HISS run on K2FeSe2 in Ibam (remark: doubtful: it relaxed to a cell whose proportions differ from the given one's by over 8%; other calculations of this phase find no net moment) finished: total magnetic moment per formula unit = 4.0 μB
TPSS run on SrFe2PbO6 in P4/mmm (remark: another spin order may be lower) finished: total magnetic moment per formula unit = 6.87 μB
DFT (r2SCAN) run on CsNdCuTe3 in Cmcm (remark: 4f moments left out) finished: total magnetic moment per formula unit = 0.00 μB
r2SCAN+U run on BaCo2(PO4)2 in P21/c finished: total magnetic moment per formula unit = 0.00 μB
r2SCAN+rVV10 run on NaIn2SbN4 in Pmn21 finished: total magnetic moment per formula unit = 0.00 μB
DFT (r2SCAN) run on BaPtAuSn2 in P4/nmm finished: total magnetic moment per formula unit = 0.00 μB
DFT (LDA) run on MnFeAl4 in P4/mmm (remark: other calculations of this phase find no net moment) finished: total magnetic moment per formula unit = 0.93 μB
PBE0 run on Ca3La2Ag3VF18 in Pm finished: total magnetic moment per formula unit = 2.00 μB